Simulation summary

RbAgO [I4/mmm] by r2SCAN => electron mass m* in the basal (ab) plane 0.44 m₀, conduction-band effective mass along c 4.6 m₀